Computed values

[DFT-r2SCAN] HfMn4Zn (F-43m): unit cell volume (Z = 4) = 305.2 Å³, volume per atom = 12.72 Å³
[DFT (LDA)] beta-tridymite SiO2: unit cell volume = 202.6 Å³, number of formula units Z = 4